Computed values

At the r2SCAN meta-GGA level, tetragonal PdSi [P4/nmm] shows a frequency of the lowest Γ-point optical mode (negative values denote imaginary frequencies) of 133.3 cm-1, a mean linear expansion coefficient α at 300 K of 11.83 10⁻⁶/K, a basal-plane linear expansion coefficient α⊥ at 300 K of 11.82 10⁻⁶/K, an αc at 300 K of 11.86 10⁻⁶/K, a mean Gruneisen parameter ⟨γ⟩ (300 K) of 2.127 and a constant-pressure heat capacity (Cp) at 300 K of 47.08 J/(mol K). In the lab, PdSi (Pnma) shows a linear thermal expansion coefficient of 16 10⁻⁶/K.
At the r2SCAN meta-GGA level, rhombohedral NiPtAu₂ [R3m] shows a formation energy relative to the convex hull of 77 meV/atom, an atomization energy per atom of 4.28 eV/atom, an electronic density of states at the Fermi level N(EF) of 0.42 per eV per atom, a band-structure Sommerfeld coefficient γ_band of 3.96 mJ/(mol K²), a ρ of 17.3 g/cc and a formation energy with SOC of 0.012 eV/atom.